DFT results

[DFT-r2SCAN] RbNaTiO3 (C2/c): depth of the self-trapped electron's level = 1.62 eV, electron self-trapping energy = 0.61 eV, self-trapping energy of an electron on a metal or metalloid = 0.61 eV